Ga2SbP [I-42d], electrons / HSE06 with spin–orbit coupling / Seebeck coefficient at 900 K and a carrier concentration of 1e+18 cm⁻³ -670 μV/K / Seebeck coefficient at 900 K and a carrier concentration of 1e+19 cm⁻³ -473 μV/K / Seebeck coefficient at 900 K and a carrier concentration of 1e+20 cm⁻³ -281 μV/K / Seebeck coefficient at 900 K and a carrier concentration of 1e+21 cm⁻³ -124 μV/K
orthorhombic CrVO4 / r2SCAN+U / Pugh ratio (K/G) 1.72 / longitudinal speed of sound 6.93 km/s / speed of sound (transverse waves) 3.97 km/s / average sound velocity 4.41 km/s / ΘD 581 K / glass limit of κ_lat 1.6 W m⁻¹ K⁻¹